{"compound": "tetragonal LiMnO2", "space_group": "I41/amd, #141", "method": "r2SCAN+U", "average Bader volume per Li atom [Å³]": 3.0, "average Bader volume per Mn atom [Å³]": 7.9, "average Bader volume per O atom [Å³]": 13.1}
{"compound": "LaRuGe2", "space_group": "P21/m, #11", "system": "(001) surface plane", "method": "r2SCAN", "electron work function [eV]": 4.2}